First-principles data

1. In2SbAs (space group P-4m2): r2SCAN meta-GGA energy of formation -0.29 eV per atom
2. InSnSe3 (space group P-1), hole-type charge carriers: HSE06 + SOC highest power factor over relaxation time (300 K) 0.16 ×10¹⁰ W/(m K² s), highest power factor over relaxation time (600 K) 0.50 ×10¹⁰ W/(m K² s), highest power factor over relaxation time (900 K) 0.74 ×10¹⁰ W/(m K² s)